Calculated properties

Hg₂LiNaI₆ (space group Cm) by DFT (r2SCAN) => unit-cell volume 769.6 Å³, number of atoms in the cell 20